Compound; Symmetry; Theory; Remark; Result
rock-salt NSc; -; LDA; -; "cell volume (8 atoms) 87.19 Å³; volume per atom 10.90 Å³"
TiSi3O8; Cmmm; PBEsol; -; "cell volume 203.6 Å³; number of atoms in the cell 24"
zinc-blende CdS; -; PBE; -; "cell volume (Z = 4) 208.3 Å³; volume per atom 26.04 Å³"
rhombohedral Al8Cr7Se20; R3m; r²SCAN+rVV10; -; "cell volume (hexagonal axes) 2372 Å³; number of atoms in the cell 105; volume per atom 22.59 Å³"
orthorhombic TiV3W4; Pmmm; r2SCAN; -; "cell volume (Z = 1) 118.1 Å³; volume per atom 14.76 Å³"
TaW; Cmmm; PBEsol; -; "cell volume 66.08 Å³; number of formula units Z 2"
cubic O3Pb2Rb2; I2_13; r2SCAN; -; "cell volume 673.7 Å³; number of formula units Z 4"
orthorhombic CoCuNi; Imm2; EAM (force field); -; "cell volume 67.56 Å³; number of formula units Z 2"
tetragonal NiRuSi4; P4/mmm; MACE-MPA-0 (machine-learned potential); doubtful: it relaxed to a cell whose proportions differ from the given one's by over 8%; cell volume (Z = 1) 86.15 Å³
orthorhombic AgCs4Cu3; Pmm2; PET-OMat-S (machine-learned potential); -; cell volume (Z = 1) 327.8 Å³
cubic LaPt4Sn12; Im-3; r2SCAN; -; "cell volume 844.9 Å³; number of formula units Z 2; volume per atom 24.85 Å³"
YZr8N9; I4/mmm; r2SCAN; -; "cell volume 442.4 Å³; number of atoms in the cell 36"
rhombohedral Pt3Zn4; R-3m; HISS; -; cell volume (hexagonal axes, 21 atoms) 323.8 Å³
tetragonal Ag8Cd; I4/mmm; PBEsol; -; "cell volume 304.9 Å³; number of formula units Z 2"
monoclinic Hf9N24Ta7; Pm; r2SCAN; -; "cell volume 421.6 Å³; number of formula units Z 1; volume per atom 10.54 Å³"
tetragonal Co4Ti3V; P4/mmm; SevenNet-0 (machine-learned potential); -; cell volume (Z = 1) 103.5 Å³
tetragonal BaPb3Pd; I4mm; r2SCAN; -; "cell volume (Z = 2) 300.6 Å³; volume per atom 30.06 Å³"
monoclinic CrSn2; C2/c; PBE; -; "cell volume 493.2 Å³; number of formula units Z 8"
trigonal Ni6Sn6Ta5; P3_1; r2SCAN; -; "cell volume 934.3 Å³; number of formula units Z 3"
orthorhombic CSr3; Cmme; HISS; -; "cell volume 605.1 Å³; number of atoms in the cell 16"
orthorhombic AuCs2Sb; Cmcm; PBEsol+D3(BJ); doubtful: it relaxed to a cell whose proportions differ from the given one's by over 8%; "cell volume 570.7 Å³; number of formula units Z 4; volume per atom 35.67 Å³"
hexagonal AuC2HgTa4; P-6m2; r2SCAN; -; "cell volume 120.9 Å³; number of formula units Z 1"
monoclinic Al4AsGaP2Sb2; C2; PBEsol; -; "cell volume 966.0 Å³; number of atoms in the cell 40; volume per atom 24.15 Å³"
TiPd4; I4/m; r2SCAN; -; "cell volume (Z = 2) 149.1 Å³; volume per atom 14.91 Å³"